First-principles data

Compound & Space group & Theory & Remark & Result \\
\hline
Al$_2$HfV & P4/mmm & r²SCAN & - & plasma frequency 3.51 eV; rms Fermi velocity 4.30 ×10⁵ m/s; resistivity times mean free path 18.5 ×10⁻¹⁶ Ω m²; lowest plasma frequency 3.27 eV; highest plasma frequency 3.93 eV; resistivity times mean free path along best axis 16.7 ×10⁻¹⁶ Ω m² \\
C$_{26}$H$_{16}$Se$_2$ & P2/c & r²SCAN+D3(BJ) & doubtful & hole mass (harmonic mean over directions) 4.471 m_e \\
Ni$_2$O$_6$Te & P4$_2$/mnm & r²SCAN & - & Curie Weiss temperature 558 K \\
CuGeP$_3$Si & Cm & r²SCAN + spin-orbit coupling & The undoped crystal's own electrons and holes change the coefficient by 10 μV/K or more up to 10²⁰ per cm³ at 300 K, up to 10²⁰ at 600 K and up to 10²⁰ at 900 K, and the second set's often at heavier doping and lower temperature too. Those values, of which some even have their sign reversed, hang on the overlap, and on giving electrons and holes the same relaxation time. r2SCAN can close a real gap. HSE06 gives these bands a gap of 0.37 eV & undoped Seebeck coefficient with scattering by density of states (300 K) -19 μV/K; undoped Seebeck coefficient with scattering by density of states (600 K) 0 μV/K; undoped Seebeck coefficient with scattering by density of states (900 K) 11 μV/K \\